With BLYP, we obtain for C14 Mn2Sc [P63/mmc, #194] a spin moment of Mn of 1.75 μB.
With rev-vdW-DF2, we obtain for h-lutetium manganite [P63cm, #185] a spin moment of Mn of 3.03 μB. In experiments on LuMnO3 (P63cm), the ordered moment is 3.7 μB (hexagonal, for Mn, 4.2 K).
Calculations on L21 SnMnRh2 with PBEsol yield a spin moment of Mn of 3.63 μB.